DFT results

compound  symmetry  functional  result
CoPdSb  No. 129  r²SCAN  volume of the conventional unit cell (6 atoms) 95.82 Å³; volume per atom 15.97 Å³
H<sub>4</sub>MnAs<sub>3</sub>NS<sub>6</sub>  No. 146  GGA-PBEsol  unit cell volume (hexagonal axes) 759.4 Å³; number of formula units Z 3
WMoO<sub>4</sub>  No. 65  GGA-PBEsol  unit cell volume 131.0 Å³; number of formula units Z 2
CdZnSeTe  R3m  optB88-vdW  volume of the conventional unit cell (hexagonal axes) 360.3 Å³; number of formula units Z 3
LiSrIn<sub>4</sub>  No. 63  r²SCAN  unit cell volume 613.4 Å³; number of formula units Z 4
Sc<sub>3</sub>GaO<sub>6</sub>  No. 164  GGA-PBEsol  conventional cell volume (10 atoms) 118.1 Å³
Mg<sub>3</sub>Lu<sub>3</sub>Ir<sub>2</sub>Au  No. 189  r²SCAN  cell volume V (Z = 1) 180.9 Å³
LuCu<sub>2</sub>  No. 74  GGA-PBE  cell volume (Z = 4) 205.4 Å³
Rb4I3BrF4  Amm2  HISS  volume of the conventional unit cell (24 atoms) 715.9 Å³; volume per atom 29.83 Å³
Ba2Si3O8  P21/c  r²SCAN+rVV10  volume of the unit cell (52 atoms) 806.0 Å³
CoNi<sub>3</sub>B<sub>4</sub>  No. 8  MACE-MPA-0 (machine-learned potential)  unit-cell volume 126.4 Å³; number of formula units Z 2
Pd<sub>7</sub>Au<sub>3</sub>In  No. 1  r²SCAN  unit-cell volume (11 atoms) 175.8 Å³
LiYAuTl  F-43m  vdW-DF  cell volume (16 atoms) 344.6 Å³
2H-GaP  -  SevenNet-0+D3(BJ) (machine-learned potential)  unit cell volume (Z = 2) 80.56 Å³
C<sub>7</sub>H<sub>5</sub>N  No. 7  rVV10  volume of the unit cell (Z = 2) 264.3 Å³
Rb<sub>2</sub>FeSe<sub>2</sub>O<sub>6</sub>  No. 166  PBE+U  unit cell volume (hexagonal axes) 559.7 Å³; number of formula units Z 3